First-principles data

Sc4C2PI [P63/mmc] was studied in r2SCAN+rVV10, where its unit cell volume equals 276.0 Å³ and its number of formula units Z equals 2.

Within r2SCANh, SrSiOSe2 [P212121] is found to have a unit cell volume of 472.9 Å³, a number of formula units Z of 4 and a volume per atom of 23.64 Å³.

Within vdW-DF2, BeSO4 [I-4] is found to have a unit cell volume (Z = 2) of 145.1 Å³ and a volume per atom of 12.09 Å³.

Within DFT (PBEsol), BaZn3Si [R3m] is found to have a unit cell volume (hexagonal axes) of 332.4 Å³ and a number of atoms in the cell of 15.

Li3SbTe4 [I-42m] was studied in PET-MAD-S 1.6 (machine-learned potential), where its unit cell volume equals 511.8 Å³ and its number of atoms in the cell equals 16.

Within DFT (r2SCAN), Hf3Ni2Zn3 [P-62m] is found to have a unit cell volume (8 atoms) of 129.8 Å³.

Within r2SCAN+D4, Sc2S3 [C2/m] is found to have a unit cell volume of 1062 Å³ and a number of atoms in the cell of 50.

Within DFT (r2SCAN), Mn2VSi [F-43m] (remark: doubtful) is found to have a unit cell volume (16 atoms) of 195.7 Å³ and a volume per atom of 12.23 Å³.